## cesium yttrium telluride CsYTe2 [R3m]
r²SCAN results
cell volume (hexagonal axes): 479.4 Å³
number of formula units Z: 3

## Gd6UO12 [R-3]
MACE-MPA-0 (machine-learned potential) results
unit cell volume (hexagonal axes): 852.1 Å³
number of formula units Z: 3

## Pt-In compound Pt3In2 [Pmma]
r²SCAN results
unit cell volume: 185.0 Å³
number of atoms in the cell: 10
volume per atom: 18.50 Å³

## yttrium niobium fluoride YNbF6 [P42/mcm]
r²SCAN results
conventional cell volume (16 atoms): 210.4 Å³

## Mo-Ru compound MoRu7 [Cmm2]
rMS-RPBEl results
volume of the unit cell (16 atoms): 219.5 Å³
volume per atom: 13.72 Å³

## Ag-Sn-Bi compound AgSnBi [I4mm]
rev-vdW-DF2 results
volume of the unit cell: 151.2 Å³
number of atoms in the cell: 6

## lead bismuth indium telluride PbBiInTe4 [I-4m2]
GFN1-xTB (tight binding) results
conventional cell volume: 430.1 Å³
number of formula units Z: 2
volume per atom: 30.72 Å³

## Cd2SeTe [P-4m2]
CHGNet 0.3.0+D3(BJ) (machine-learned potential) results
volume of the unit cell: 126.4 Å³
number of formula units Z: 1
volume per atom: 31.60 Å³

## HfSi2S6 [P-31m]
r2SCAN+D3(BJ) results
unit cell volume (9 atoms): 179.3 Å³

## cadmium tin zinc selenide Cd2Sn2ZnSe5 [R3m]
PET-MAD-S 1.6 (machine-learned potential) results
cell volume V (hexagonal axes): 909.2 Å³
number of atoms in the cell: 30

## yttrium ruthenium germanide YRu2Ge2 [I4/mmm]
r²SCAN results
conventional cell volume: 176.4 Å³
number of formula units Z: 2
volume per atom: 17.64 Å³

## Na2Bi2MnTe5 [P2/m]
r²SCAN results
conventional cell volume (Z = 2): 653.4 Å³

## Ti-Co-Al compound TiCo4Al5 [P4/mmm]
r²SCAN results
conventional cell volume: 122.9 Å³
number of atoms in the cell: 10

## In3Ga2B2P7 [R3m]
HSE06 results
conventional cell volume (hexagonal axes): 840.0 Å³
number of formula units Z: 3

## Ga3B3N5As [P3m1]
r2SCAN+rVV10 results
cell volume (12 atoms): 120.5 Å³
volume per atom: 10.05 Å³

## Cd3Hg2Se2S3 [Imm2]
HSE06 results
unit-cell volume: 542.1 Å³
number of formula units Z: 2
volume per atom: 27.11 Å³

## Mg3SOSe [Cc]
r²SCAN results
cell volume: 463.7 Å³
number of atoms in the cell: 24
volume per atom: 19.32 Å³

## Ge3TiO8 [C2/m]
rigid-ion Morse (force field) results
unit-cell volume: 231.8 Å³
number of formula units Z: 2

## SrCaNbTiO6 [F-43m]
MACE-MPA-0 (machine-learned potential) results
cell volume V: 509.1 Å³
number of formula units Z: 4
volume per atom: 12.73 Å³

## barium phosphide Ba3P14 [P-3]
r2SCAN+rVV10 results
volume of the unit cell: 463.9 Å³
number of atoms in the cell: 17

## antifluorite potassium selenide [Fm-3m]
BLYP results
cell volume: 485.3 Å³
number of formula units Z: 4

## HfSi3O8 [Immm]
r²SCAN results
unit cell volume (Z = 2): 216.5 Å³
volume per atom: 9.021 Å³

## strontium metatantalate (SrTa2O6) [C2/m]
HSE06 results
conventional cell volume (18 atoms): 265.3 Å³

## ZnCd2C3N6 [C2/m]
PBEsol results
unit cell volume (Z = 2): 290.8 Å³
volume per atom: 12.12 Å³